Calculated properties

LaRu₀.₅Co₀.₅Si (P4/nmm, #129), random solid solution
functional: r2SCAN+rVV10
average magnitude of the local Co spin moment (atomic spheres): 0.09 μ_B

Hg0.733V0.267Se (F-43m), random alloy
functional: r2SCAN+rVV10
average magnitude of the local V spin moment (atomic spheres): 2.26 μ_B

Sr₂V₀.₆₂₅Sn₀.₃₇₅O₄ (I4/mmm, #139), random solid solution
functional: r2SCAN+U
average magnitude of the local V spin moment (atomic spheres): 0.78 μ_B

V₃Ge₀.₂₅Al₀.₇₅ (Pm3̄n, #223), random solid solution
functional: DFT (r2SCAN)
average magnitude of the local V spin moment (atomic spheres): 0.84 μ_B

V0.25In1.75O3 (R-3c), random alloy
functional: r2SCAN+U
average magnitude of the local V spin moment (atomic spheres): 1.54 μ_B

GdTi0.875Sc0.125O3 (Pnma), random alloy
functional: r2SCAN+U
average magnitude of the local Gd spin moment (atomic spheres): 6.83 μ_B
average magnitude of the local Ti spin moment (atomic spheres): 0.66 μ_B

BaCo₀.₇₅Cr₀.₂₅P₂O₇ (P1̄, #2), random solid solution
functional: r2SCAN+U
average magnitude of the local Co spin moment (atomic spheres): 2.59 μ_B
average magnitude of the local Cr spin moment (atomic spheres): 3.12 μ_B

Cd0.938Ag0.062S (P63mc), random alloy
functional: r2SCAN+rVV10
average magnitude of the local Ag spin moment (atomic spheres): 0.13 μ_B